Computed values

AlInMnTe4 [I-4] (absolute temperature 300 K) was studied in r²SCAN+rVV10, where its lattice thermal conductivity within one 100 nm grain (a) equals 1.7 W/(m K), its lattice thermal conductivity within one 100 nm grain (b) equals 1.7 W/(m K) and its lattice thermal conductivity within one 100 nm grain (c) equals 2.4 W/(m K).
Bi2CdGeO6 [Pbcn] (absolute temperature 300 K) was studied in r2SCAN meta-GGA, where its lattice thermal conductivity within one 100 nm grain (a) equals 0.90 W/(m K), its lattice thermal conductivity within one 100 nm grain (b) equals 0.65 W/(m K) and its lattice thermal conductivity within one 100 nm grain (c) equals 1.3 W/(m K).